Within r2SCAN+rVV10 with HSE06 band edges, the BaSrTi2O6(110) [perovskite (100)]/Sr3Ti2O7(001) interface is found to have a VBO (BaSrTi2O6 − Sr3Ti2O7) of 0.32 eV and a CBO (BaSrTi2O6 − Sr3Ti2O7) of 0.17 eV. Within r2SCAN+rVV10 with HSE06 band edges, P-3m1 Nd2O3(0001) on R-3m YOF(01-12), fit 2 (remark: 4f levels left out) is found to have a VBO (Nd2O3 − YOF) of 0.0625 eV and a CBO (Nd2O3 − YOF) of -1.32 eV. Within r2SCAN+rVV10 with HSE06 band edges, F-43m ZnS(110) on Pm-3m K3AuO(110), fit 3 is found to have a VBO (ZnS − K3AuO) of -2.99 eV and a CBO (ZnS − K3AuO) of -0.993 eV. Within r2SCAN+rVV10 with HSE06 band edges, the As2Te3(001)/Li2CeP2(0001) interface is found to have a VBO (As2Te3 − Li2CeP2) of 0.17 eV and a CBO (As2Te3 − Li2CeP2) of -0.60 eV. the hexagonal BN(0001)/Bi2O2Te(101) interface, lattice match 3 was studied in r2SCAN+rVV10 with HSE06 band edges, where its VBO (BN − Bi2O2Te) equals -2.54 eV and its CBO (BN − Bi2O2Te) equals 2.77 eV. Within r2SCAN+rVV10 with HSE06 band edges, the LiTa3O8(110)/BaZrO3(110) interface is found to have a VBO (LiTa3O8 − BaZrO3) of -0.62 eV and a CBO (LiTa3O8 − BaZrO3) of -0.40 eV. Within r2SCAN+rVV10 with HSE06 band edges, the BiAlO3(11-20)/Na3OCl(110) interface, lattice match 2 is found to have a VBO (BiAlO3 − Na3OCl) of -0.694 eV and a CBO (BiAlO3 − Na3OCl) of -0.675 eV. the ZnSe(100)/InGaAs2(001) [zincblende (100)] interface, lattice match 3 was studied in r2SCAN+rVV10 with HSE06 band edges (remark: not checked against measurements), where its VBO (ZnSe − InGaAs2) equals -0.62 eV and its CBO (ZnSe − InGaAs2) equals 1.16 eV. Fm-3m MgS(100) on P-3m1 Tm2O2S(01-11) was studied in r2SCAN+rVV10 with HSE06 band edges (remark: 4f levels left out), where its VBO (MgS − Tm2O2S) equals 0.171 eV and its CBO (MgS − Tm2O2S) equals -0.126 eV. Within r2SCAN+rVV10 with HSE06 band edges, the YTaO4(001)/Ta3N5(110) interface is found to have a VBO (YTaO4 − Ta3N5) of -2.99 eV and a CBO (YTaO4 − Ta3N5) of 0.405 eV. the ZnSe(110)/YScO3(001) interface was studied in r2SCAN+rVV10 with HSE06 band edges, where its VBO (ZnSe − YScO3) equals 1.44 eV and its CBO (ZnSe − YScO3) equals -2.52 eV. Within r2SCAN+rVV10 with HSE06 band edges, the SiS2(010)/Bi2MoO6(110) interface is found to have a VBO (SiS2 − Bi2MoO6) of 0.06 eV and a CBO (SiS2 − Bi2MoO6) of 0.89 eV. Within r2SCAN+rVV10 with HSE06 band edges, the Ca3WO6(010)/ZnSe(110) interface is found to have a VBO (Ca3WO6 − ZnSe) of -2.35 eV and a CBO (Ca3WO6 − ZnSe) of -0.07 eV. the LiI(100)/AgGaS2(101) interface was studied in r2SCAN+rVV10 with HSE06 band edges, where its VBO (LiI − AgGaS2) equals -0.497 eV and its CBO (LiI − AgGaS2) equals 2.20 eV. Within r2SCAN+rVV10 with HSE06 band edges, the SrSnO3(001)/P(010) interface is found to have a VBO (SrSnO3 − P) of -2.80 eV and a CBO (SrSnO3 − P) of 0.38 eV. the ScAlCO(01-12)/ZnO(10-10) interface was studied in r2SCAN+rVV10 with HSE06 band edges, where its VBO (ScAlCO − ZnO) equals 2.60 eV and its CBO (ScAlCO − ZnO) equals 1.25 eV.